Computed values

WMo2N3 in P-6m2 | PET-MAD-S 1.6 (machine-learned potential) | lowest optical phonon at the zone centre (negative if imaginary) 62.50 cm⁻¹
Tl2MgSe4 in I-4 | hybrid DFT (HSE06) | computed band gap 1.32 eV
intermetallic Yb2Pd2In in #127 | DFT (r2SCAN) | formation energy -0.83 eV per atom
Y8N7 in Fm-3m, compare: mixture | RPBE | volume in RPBE 16.19 Å³ per atom | formation energy in RPBE -1.421 eV per atom
CdHg2S3 in I-4m2 | DFT (PBEsol) | lowest optical phonon at the zone centre (negative if imaginary) 26.17 cm⁻¹
lithium iron arsenide Li4FeAs2 in #28 | r2SCANh | band gap by r2SCANh 1.58 eV | excess of the least direct gap over the band gap by r2SCANh 0.14 eV
magnesium zinc oxide MgZn2O3 in #71, neutral Mg-on-Zn antisite, 30-atom supercell | DFT (PBEsol) | mean outward shift of the defect site's first shell of neighbours -0.021 Å | largest shift of a host atom 0.025 Å
half-Heusler ScNiSb | DFT (PBEsol) | volume 18.3 Å³ per atom
potassium strontium tantalum oxide KSrTa2O6 in #123 | DFT (PBE) | formation energy -2.80 eV per atom
intermetallic Li2In3 in #141 | DFT (r2SCAN) | volume 22.9 Å³ per atom
ZnGeN2 in #160 | PET-OMAD-S (machine-learned potential) | bulk modulus 158 GPa
NbS2ICl in #2 | r2SCAN+rVV10 (remark: without LO-TO splitting) | highest zone-center phonon 591 cm⁻¹
cubic antiperovskite Ca3AuN | DFT (r2SCAN) | shear modulus 32 GPa | Young's modulus 81 GPa
Janus SnSSe in P3m1, sheet, 2 layers | PBE+D3(BJ) | cleavage energy 0.36 J/m²
lithium cobalt nitride Li2CoN in #191 | DFT (r2SCAN) | volume 10.8 Å³ per atom
Sb2SiO5 in #36 | DFT (r2SCAN) | hole mass in the heaviest direction 10.14 mₑ | holes' distance to the next band at their edge 0.30 eV | electrons' least distance to the next band, among the states near their edge 0.28 eV | holes' least distance to the next band, among the states near their edge 0.13 eV